Computed values

* Zn$_{3}$GaAlSe$_{6}$ in R3, zinc-site vacancy: DD-RSH-CAM (-/2-) defect level above the top of the valence band 1.86 eV, (-/2-) defect level below the bottom of the conduction band 1.26 eV
* Cu2TiSe3 in C2/m, Cu vacancy, site 4i at 0.29 0 0.56: HSE06 (0/-) defect level above the top of the valence band 0.03 eV, (0/-) defect level below the bottom of the conduction band 0.81 eV
* wurtzite InSb, antimony on the indium site: r²SCAN+rVV10 with HSE06 band edges (2+/+) defect level above the top of the valence band 0.07 eV, (2+/+) defect level below the bottom of the conduction band 0.29 eV, (+/0) defect level above the top of the valence band 0.35 eV, (+/0) defect level below the bottom of the conduction band 0.02 eV
* Ca5Sn2As6 in Pbam, Ca on Sn's site: r²SCAN+rVV10 with HSE06 band edges (remark: further charges may be stable) (0/-) defect level above the top of the valence band 0.27 eV, (0/-) defect level below the bottom of the conduction band 0.53 eV, (-/2-) defect level above the top of the valence band 0.29 eV, (-/2-) defect level below the bottom of the conduction band 0.51 eV
* CaF2 in Pnma, interstitial Li: HSE06 (remark: further charges may be stable) (+/0) defect level above the top of the valence band 9.35 eV, (+/0) defect level below the bottom of the conduction band 0.67 eV
* Sr$_{4}$Nb$_{2}$O$_{9}$ in P6$_{3}$/m, lithium substitutional on strontium, site 4f at 1/3 2/3 0.14: HSE06 (+/-) defect level above the top of the valence band 1.27 eV, (+/-) defect level below the bottom of the conduction band 4.15 eV
* Hf$_{3}$ZrO$_{8}$ in I$\bar{4}$2m, niobium substitutional on hafnium, site 2a at 0 0 0: DD-RSH-CAM (+/0) defect level above the top of the valence band 4.39 eV, (+/0) defect level below the bottom of the conduction band 2.82 eV, (0/-) defect level above the top of the valence band 4.94 eV, (0/-) defect level below the bottom of the conduction band 2.27 eV
* rock-salt YN in Fm-3m, Hf on Y's site: HSE06 (remark: further charges may be stable) (+/0) defect level above the top of the valence band 1.10 eV, (+/0) defect level below the bottom of the conduction band 0.00 eV
* MgHgCd2Se4 in I-42m, Li on Hg's site: HSE06 (remark: further charges may be stable) (+/-) defect level above the top of the valence band 0.25 eV, (+/-) defect level below the bottom of the conduction band 1.36 eV
* glassy Sn$_{33.33}$O$_{66.67}$, nitrogen substitutional on oxygen, mean over sites: r2SCAN (remark: the same calculation in HSE06 failed its lab check; a learned potential made the glass) (+/0) defect level above the top of the valence band 1.07 eV, (0/-) defect level above the top of the valence band 1.12 eV, (+/-) defect level above the top of the valence band 1.10 eV
* HgRh$_{2}$Se$_{4}$ in Fd$\bar{3}$m, rhodium on the mercury site: r²SCAN with HSE06 band edges (2+/+) defect level above the top of the valence band 0.20 eV, (2+/+) defect level below the bottom of the conduction band 0.75 eV, (+/0) defect level above the top of the valence band 0.47 eV, (+/0) defect level below the bottom of the conduction band 0.48 eV, (0/-) defect level above the top of the valence band 0.75 eV, (0/-) defect level below the bottom of the conduction band 0.20 eV
* BaHfO9Si3 in #188, oxygen vacancy (V_O), Wyckoff site 6k, x = 0.42, y = 0.28, z = 0.25: HSE06 (2+/0) defect level above the top of the valence band 2.69 eV, (2+/0) defect level below the bottom of the conduction band 3.79 eV, (0/-) defect level above the top of the valence band 6.21 eV, (0/-) defect level below the bottom of the conduction band 0.27 eV
* HfSnS3 in Pnma, Sn vacancy: HSE06 (0/2-) defect level above the top of the valence band 0.60 eV, (0/2-) defect level below the bottom of the conduction band 1.07 eV
* Ca$_{2}$Ge$_{3}$O$_{8}$ in C2/m, germanium-site vacancy, site 4h at 0 0.26 0.5: r²SCAN with HSE06 band edges (3-/4-) defect level above the top of the valence band 3.37 eV, (3-/4-) defect level below the bottom of the conduction band 1.69 eV
* AgInSeS in I2$_{1}$2$_{1}$2$_{1}$, selenium-site vacancy: DD-RSH-CAM (remark: further charges may be stable) (2+/0) defect level above the top of the valence band 0.63 eV, (2+/0) defect level below the bottom of the conduction band 1.01 eV, (0/-) defect level above the top of the valence band 1.62 eV, (0/-) defect level below the bottom of the conduction band 0.03 eV
* monoclinic ZrO$_{2}$, germanium-carbon pair (Ge$_{Zr}$–C$_{O}$): r2SCAN (remark: the host may rearrange around C_O–Ge_Zr(+6); C_O–Ge_Zr(+6) may not be converged) (6+/4+) defect level above the top of the valence band 0.94 eV
* KCu$_{4}$AsS$_{4}$ in P2$_{1}$, copper on the potassium site: HSE06 (0/2-) defect level above the top of the valence band 1.80 eV, (0/2-) defect level below the bottom of the conduction band 0.44 eV
* MgCdSe$_{2}$ in R3m, cadmium self-interstitial: r²SCAN+rVV10 with HSE06 band edges (remark: further charges may be stable) (2+/0) defect level above the top of the valence band 2.11 eV, (2+/0) defect level below the bottom of the conduction band 0.20 eV
* pyrochlore Sc$_{2}$Si$_{2}$O$_{7}$, silicon-site vacancy: HSE06 (2+/0) defect level above the top of the valence band 1.15 eV, (2+/0) defect level below the bottom of the conduction band 4.52 eV, (0/4-) defect level above the top of the valence band 2.17 eV, (0/4-) defect level below the bottom of the conduction band 3.51 eV
* Fr$_{2}$ZrW$_{3}$O$_{12}$ in C2, zirconium self-interstitial: r²SCAN with HSE06 band edges (4+/3+) defect level above the top of the valence band 2.99 eV, (4+/3+) defect level below the bottom of the conduction band 1.40 eV
* Ca$_{4}$As$_{3}$ in Pbam, tellurium substitutional on arsenic, site 4g at 0.14 0.86 0: r²SCAN+rVV10 with HSE06 band edges (remark: further charges may be stable) (+/0) defect level above the top of the valence band 0.86 eV, (+/0) defect level below the bottom of the conduction band 0.26 eV
* C-type Dy$_{2}$O$_{3}$, cobalt interstitial: HSE06 (remark: 4f levels left out) (3+/2+) defect level above the top of the valence band 0.70 eV, (3+/2+) defect level below the bottom of the conduction band 4.78 eV, (2+/+) defect level above the top of the valence band 3.06 eV, (2+/+) defect level below the bottom of the conduction band 2.42 eV, (+/0) defect level above the top of the valence band 4.55 eV, (+/0) defect level below the bottom of the conduction band 0.93 eV
* defect chalcopyrite CdAl$_{2}$Te$_{4}$ in I$\bar{4}$, lithium substitutional on cadmium: DD-RSH-CAM (remark: further charges may be stable) (0/-) defect level above the top of the valence band 0.35 eV, (0/-) defect level below the bottom of the conduction band 2.55 eV
* Si$_{2}$Se$_{3}$S in Cm, aluminum substitutional on silicon: r²SCAN+rVV10 with HSE06 band edges (remark: further charges may be stable) (0/-) defect level above the top of the valence band 0.97 eV, (0/-) defect level below the bottom of the conduction band 1.92 eV